Q: What does vdW-DF3-opt2 give for tetragonal PtAuAgZn (space group P4mm)?
A: The cell volume V is 63.15 Å³, the number of formula units Z is 1 and the volume per atom is 15.79 Å³.

Task: estimate the TPSS result for CsAuS2 (space group Cmcm).
Answer: unit cell volume (Z = 4) 630.7 Å³

Q: What does GGA-PBEsol give for orthorhombic MgY2O4 (space group Cmce)?
A: The cell volume V (Z = 4) is 338.3 Å³.

Q: What does PET-OMat-S (machine-learned potential) give for monoclinic Mn5Co3B8 (space group Cm)?
A: The volume of the unit cell is 260.5 Å³ and the number of formula units Z is 2.

Task: estimate the MS1 result for hexagonal La3PdAl3Si2 (space group P-62m).
Answer: unit cell volume 197.2 Å³ and number of atoms in the cell 9

Q: What does GGA-PBE give for orthorhombic LaMn6Ge4P2 (space group Cmcm)?
A: The cell volume V (52 atoms) is 758.2 Å³.

Task: estimate the GGA-PBE result for cubic Mg3RuP2 (space group Pn-3m).
Answer: unit-cell volume 209.0 Å³ and number of atoms in the cell 12

Q: What does r²SCAN give for orthorhombic YPt2Ge (space group Cmcm)?
A: The unit-cell volume (16 atoms) is 288.3 Å³.

Q: What does r²SCAN give for CaScSiB7 (space group Pmc21)?
A: The unit cell volume is 219.8 Å³ and the number of formula units Z is 2.

Task: estimate the r²SCAN result for trigonal SrIr2O6 (space group P-31m).
Answer: cell volume V 126.8 Å³, number of atoms in the cell 9 and volume per atom 14.08 Å³

Task: estimate the r²SCAN result for orthorhombic Y2AcS4 (space group Cmcm).
Answer: volume of the unit cell 694.7 Å³, number of atoms in the cell 28 and volume per atom 24.81 Å³

Task: estimate the LDA result for ScInO3 (space group P63/mmc).
Answer: conventional cell volume (10 atoms) 124.5 Å³

Task: estimate the r2SCAN+rVV10 result for orthorhombic Zn2SnC2 (space group Imm2).
Answer: unit cell volume 308.1 Å³ and number of formula units Z 4

Q: What does PET-MAD-S 1.6 (machine-learned potential) give for cotunnite (PbCl2) (space group Pnma)?
A: The cell volume is 322.0 Å³, the number of formula units Z is 4 and the volume per atom is 26.83 Å³.

Task: estimate the GGA-PBE result for rhombohedral Cs2O (space group R-3m).
Answer: volume of the conventional unit cell (hexagonal axes, 9 atoms) 353.1 Å³

Q: What does r2SCAN+rVV10 give for tetragonal Mg2PdIn2 (space group I4/mmm)?
A: The volume of the unit cell (Z = 2) is 203.0 Å³ and the volume per atom is 20.30 Å³.

Task: estimate the rigid-ion Morse (force field) result for monoclinic MgZn3O4 (space group Cm).
Answer: volume of the conventional unit cell 187.8 Å³ and number of formula units Z 2

Q: What does r2SCAN+SOC give for monoclinic K2AcScSe4 (space group P2/m)?
A: The unit cell volume is 244.3 Å³ and the number of atoms in the cell is 8.

Q: What does r²SCAN give for monoclinic Ag2CdGeS2Se2 (space group C2)?
A: The volume of the conventional unit cell (Z = 2) is 393.4 Å³.

Task: estimate the GGA-PBE result for tetragonal KLi3O2 (space group I4/mmm).
Answer: conventional cell volume 144.5 Å³ and number of formula units Z 2

Q: What does GGA-PBEsol give for monoclinic Nb2TiWO8 (space group Cm)?
A: The cell volume V (Z = 2) is 298.7 Å³ and the volume per atom is 12.45 Å³.

Task: estimate the HSE result for tetragonal Rb4WO5 (space group I4).
Answer: volume of the unit cell (20 atoms) 414.5 Å³

Task: estimate the GGA-PBEsol result for tetragonal ThPSe (space group P4/nmm).
Answer: volume of the unit cell (Z = 2) 134.4 Å³

Q: What does rVV10 give for trigonal AlB2N3 (space group P3m1)?
A: The unit-cell volume is 108.6 Å³ and the number of atoms in the cell is 12.

Task: estimate the r2SCAN+U result for monoclinic NpTi2O6 (space group C2/m).
Answer: unit-cell volume 223.6 Å³ and number of formula units Z 2

Q: What does vdW-DF3-opt2 give for cubic MgTaRu2 (space group Fm-3m)?
A: The volume of the unit cell (16 atoms) is 240.7 Å³.

Task: estimate the r²SCAN result for monoclinic RbHgSbSe3 (space group P21/c).
Answer: unit cell volume 777.6 Å³, number of atoms in the cell 24 and volume per atom 32.40 Å³

Q: What does GGA-PBE give for L21 YCu2In?
A: The unit cell volume is 294.7 Å³, the number of atoms in the cell is 16 and the volume per atom is 18.42 Å³.

Task: estimate the PET-OMAD-S (machine-learned potential) result for tetragonal Mo3Ir2 (space group P4/mmm).
Answer: unit cell volume 147.8 Å³ and number of atoms in the cell 10

Task: estimate the GFN1-xTB (tight binding) result for orthorhombic SiGe (space group Imm2).
Answer: unit cell volume 194.3 Å³, number of formula units Z 4 and volume per atom 24.29 Å³

Q: What does r²SCAN give for orthorhombic VRh (space group Pmma)?
A: The unit cell volume (Z = 2) is 53.70 Å³.

Q: What does SevenNet-0 (machine-learned potential) give for Sc2YN3 (space group P-3m1)?
A: The cell volume V is 151.6 Å³ and the number of atoms in the cell is 12.